| Crystal | Symmetry | measured | Functional | Energy of formation [eV/atom] |
|---|---|---|---|---|
| RuO2 | Pa-3 | RuO2 (P42/mnm): formation enthalpy -72.8 kcal/mol (298 K) | BEEF-vdW | -0.9 |
| Dy4Pt4BiSb3 | P-43m | - | PBEsol | -1.1 |
| Ni2PtP | Cmcm | - | LDA | -0.5 |
| K2CdGeSe3S | Cmm2 | - | HSE06 | -0.9 |